CuMg$_{2}$Sr (Cmcm, #63) was studied in DFT-r2SCAN, where its volume of the conventional unit cell equals 403.5 Å³, its number of atoms in the cell equals 16 and its volume per atom equals 25.22 Å³.
Within DFT-HSE06, NiCaF$_{6}$ (R$\bar{3}$, #148) is found to have a volume of the conventional unit cell (hexagonal axes, Z = 3) of 326.1 Å³ and a volume per atom of 13.59 Å³.
Within DFT-PBEsol, Sn$_{4}$C$_{3}$Ge (Amm2, #38) is found to have a volume of the conventional unit cell (Z = 2) of 299.5 Å³.
FeMgCaTe$_{3}$ (P2$_{1}$/m, #11) was studied in DFT-r2SCAN, where its volume of the conventional unit cell (72 atoms) equals 2069 Å³.
Within DFT-r2SCAN, PdTiP (P$\bar{6}$2m, #189) is found to have a volume of the conventional unit cell of 129.3 Å³, a number of atoms in the cell of 9 and a volume per atom of 14.37 Å³.
AlGa$_{3}$P$_{2}$Sb$_{2}$ (P3m1, #156) was studied in PET-OMat-S (machine-learned potential), where its volume of the conventional unit cell equals 203.4 Å³ and its number of atoms in the cell equals 8.
Within DFT-PBEsol, CaLaGaSi (Amm2) is found to have a volume of the conventional unit cell (Z = 2) of 200.5 Å³ and a volume per atom of 25.06 Å³.
Within DFT-r2SCAN, Ta2HfSiC4 (P3m1) is found to have a volume of the conventional unit cell (8 atoms) of 108.6 Å³.
Y4IrSe3 (Cmmm) was studied in SevenNet-0 (machine-learned potential), where its volume of the conventional unit cell equals 397.4 Å³, its number of formula units Z equals 2 and its volume per atom equals 24.84 Å³.
Within HSEsol, elpasolite cesium sodium lanthanum bromide (Fm$\bar{3}$m, #225) is found to have a volume of the conventional unit cell (40 atoms) of 1520 Å³.
In$_{5}$ScO$_{4}$ (P$\bar{3}$, #147) was studied in DFT-r2SCAN, where its volume of the conventional unit cell (60 atoms) equals 1027 Å³.
CdSiF$_{6}$ (P4/mmm, #123) was studied in DFT (LDA), where its volume of the conventional unit cell equals 131.6 Å³ and its number of formula units Z equals 1.
PbGe$_{2}$I$_{6}$ (P$\bar{3}$1m, #162) was studied in HSE06+D3, where its volume of the conventional unit cell equals 325.6 Å³, its number of formula units Z equals 1 and its volume per atom equals 36.18 Å³.
Within DFT-r2SCAN, Nb$_{4}$CuNa$_{3}$O$_{12}$ (R$\bar{3}$, #148) is found to have a volume of the conventional unit cell (hexagonal axes) of 1492 Å³ and a number of atoms in the cell of 120.
In$_{2}$Au$_{2}$La (I4/mmm, #139) was studied in DFT-r2SCAN, where its volume of the conventional unit cell (Z = 2) equals 240.5 Å³ and its volume per atom equals 24.05 Å³.
Within DFT-r2SCAN, Nb$_{2}$AmFrO$_{7}$ (Pmc2$_{1}$, #26) is found to have a volume of the conventional unit cell (Z = 2) of 341.7 Å³.
Ni$_{2}$SrBaSi$_{2}$ (Imma, #74) was studied in DFT-HSE06, where its volume of the conventional unit cell equals 606.9 Å³, its number of formula units Z equals 4 and its volume per atom equals 25.29 Å³.
HfTa3Cr4 (P4/mmm) was studied in PET-OMat-S (machine-learned potential), where its volume of the conventional unit cell (Z = 1) equals 122.7 Å³.
Within r2SCANh, Na2BaCuAlSi3 (Pmn21) is found to have a volume of the conventional unit cell (16 atoms) of 385.8 Å³.
Within DFT-PBEsol, L21 InPd$_{2}$Y is found to have a volume of the conventional unit cell (16 atoms) of 299.7 Å³.
CuAg$_{3}$ (P4/mmm, #123) was studied in MACE-MPA-0 (machine-learned potential), where its volume of the conventional unit cell equals 66.17 Å³ and its number of atoms in the cell equals 4.
Within DFT-r2SCAN, Zr2Cu2Ga (Immm) is found to have a volume of the conventional unit cell of 168.1 Å³ and a number of formula units Z of 2.
thallium iodide (TlI) (P6$_{3}$/mmc, #194) was studied in DFT (LDA), where its volume of the conventional unit cell equals 194.7 Å³ and its number of formula units Z equals 2.
Within MS-PBEl, SnHfSi2O7 (C2) is found to have a volume of the conventional unit cell of 284.0 Å³ and a number of atoms in the cell of 22.